First-principles data

Ga5N3O3 (space group Pmm2)
functional: DFT-LDA
remark: doubtful
orientationally averaged effective hole mass (harmonic average): 2.133 m_0

HgZn2S3 (space group P63mc)
functional: optB88-vdW
orientationally averaged effective hole mass (harmonic average): 0.315 m_0

K2NiCl4 (space group P4/mmm)
functional: MS-B86bl
remark: doubtful
orientationally averaged effective hole mass (harmonic average): 6.914 m_0

CdZn3Se2STe (space group Cm)
functional: GGA-PBEsol
remark: doubtful: the gap is so narrow that the bands may be inverted
orientationally averaged effective hole mass (harmonic average): 0.186 m_0

LiLa2FeO6 (space group R-3), +0.75% [0001] uniaxial strain
functional: LDA+U
remark: not the ground state; doubtful
orientationally averaged effective hole mass (harmonic average): 1.506 m_0

Pb2TiSiO6 (space group P4/mmm)
functional: GGA-PBEsol
orientationally averaged effective hole mass (harmonic average): 0.385 m_0

gadolinium arsenate (GdAsO4) (space group I41/amd)
functional: r²SCAN
remark: doubtful
orientationally averaged effective hole mass (harmonic average): 2.237 m_0

MgZn4Se3Te2 (space group R3m)
functional: TASK
orientationally averaged effective hole mass (harmonic average): 0.340 m_0